SrSn2 in P6/mmm, no. 191 was studied in LDA, where its unit-cell volume (Z = 1) equals 92.63 Å³.
InGa5BP7 in R3m, no. 160 was studied in HSE06, where its unit-cell volume (hexagonal axes, 42 atoms) equals 834.1 Å³.
Within r2SCAN, Li2CoAgH6 in P-3m1 is found to have a unit-cell volume (Z = 1) of 93.10 Å³.
CaMgK2I6 in Pm was studied in rVV10, where its unit-cell volume (10 atoms) equals 393.3 Å³.
Within r2SCAN+U, Li4Fe(P3O9)2·4H2O in P-1 is found to have a unit-cell volume of 433.8 Å³ and a number of formula units Z of 1.
Within PBE, Cu is found to have a unit-cell volume (4 atoms) of 47.50 Å³.
VMo5 in Cmmm, no. 65 was studied in r2SCAN, where its unit-cell volume (12 atoms) equals 182.6 Å³ and its volume per atom equals 15.22 Å³.
Within r2SCAN, Ba2Cu2HfTe5 in C2/m is found to have a unit-cell volume of 611.2 Å³ and a number of atoms in the cell of 20.
Cu6Mn9O20 in Cm was studied in r2SCAN+U+rVV10, where its unit-cell volume equals 1443 Å³ and its number of formula units Z equals 4.
HgS in P63mc, no. 186 was studied in Stillinger-Weber (force field), where its unit-cell volume (Z = 4) equals 201.0 Å³.
In2SeS4 in C2/m, no. 12 was studied in rev-vdW-DF2, where its unit-cell volume (Z = 2) equals 343.5 Å³ and its volume per atom equals 24.53 Å³.
Within LDA, GaAlSb2 in R3m, no. 160 is found to have a unit-cell volume (hexagonal axes) of 337.1 Å³, a number of formula units Z of 3 and a volume per atom of 28.09 Å³.
VGa2 in P6222, no. 180 was studied in PBEsol, where its unit-cell volume equals 131.2 Å³ and its number of formula units Z equals 3.
Within PBE, rhombohedral BiAlO3 in R3c is found to have a unit-cell volume (hexagonal axes, Z = 6) of 344.8 Å³ and a volume per atom of 11.49 Å³.
RhPtAl2 in P4/mmm, no. 123 was studied in LDA, where its unit-cell volume (4 atoms) equals 53.93 Å³.
Within r2SCAN+rVV10, Ni3TlIn2 in P6/mmm, no. 191 is found to have a unit-cell volume (Z = 1) of 102.7 Å³.
TaGe9 in I-4, no. 82 was studied in r2SCAN, where its unit-cell volume (20 atoms) equals 474.6 Å³.
CaCdIn10 in P6/mmm was studied in PBE, where its unit-cell volume (12 atoms) equals 360.8 Å³ and its volume per atom equals 30.07 Å³.
Li3Sc2USe6 in C2/m, no. 12 was studied in r2SCAN, where its unit-cell volume equals 529.0 Å³ and its number of formula units Z equals 2.
Within r2SCAN+D3(BJ), CdHg2TeSSe in P21, no. 4 is found to have a unit-cell volume of 353.0 Å³ and a number of formula units Z of 2.
Within PBEsol, HgGeSe in C2/m is found to have a unit-cell volume (Z = 4) of 310.4 Å³ and a volume per atom of 25.87 Å³.
Within r2SCAN, RbNiO6I in P312, no. 149 is found to have a unit-cell volume of 137.3 Å³ and a number of formula units Z of 1.
Within CHGNet 0.3.0 (machine-learned potential), L11 PtCu in R-3m is found to have a unit-cell volume (hexagonal axes, Z = 3) of 84.06 Å³.
Within PET-OMat-S (machine-learned potential), Pb4GeSn3 in P-43m is found to have a unit-cell volume (8 atoms) of 308.9 Å³.
Within PET-OMat-S (machine-learned potential), Pt2Co2Cu11Ni in I4/mmm is found to have a unit-cell volume of 390.0 Å³, a number of atoms in the cell of 32 and a volume per atom of 12.19 Å³.
Within PBEsol, Mg2LuZn4 in I4/mmm is found to have a unit-cell volume of 244.2 Å³ and a number of formula units Z of 2.
Sc3Pd2Ru in P4/mmm was studied in HSE06, where its unit-cell volume (Z = 1) equals 103.9 Å³.
ScInO3 in R-3, no. 148 was studied in MACE-MPA-0 (machine-learned potential), where its unit-cell volume (hexagonal axes, 30 atoms) equals 379.0 Å³.
CdZnTe2 in R3m, no. 160 was studied in LDA, where its unit-cell volume (hexagonal axes) equals 364.4 Å³ and its number of formula units Z equals 3.
ZnSe in Fm-3m, no. 225 was studied in r2SCAN+D3(BJ), where its unit-cell volume (Z = 4) equals 147.3 Å³.
LaGaSi in C2/m was studied in r2SCAN+D4+SOC, where its unit-cell volume equals 264.9 Å³ and its number of atoms in the cell equals 12.
Se in P3121, no. 152 was studied in PBE+D3(BJ), where its unit-cell volume equals 73.32 Å³ and its number of atoms in the cell equals 3.